r2SCAN+D3(BJ) run on CH3Cl3Sn in Pnma, #62 finished: cell volume V (32 atoms) = 623.5 Å³
r2SCAN+D3(BJ)-ATM run on InOCl in Fddd finished: cell volume V = 763.8 Å³, number of atoms in the cell = 48, volume per atom = 15.91 Å³